Computed values

When SrPa9O20 (P-1) is calculated with DFT-r2SCAN, the net spin magnetisation including spin-orbit coupling is 5.75 μB per formula unit.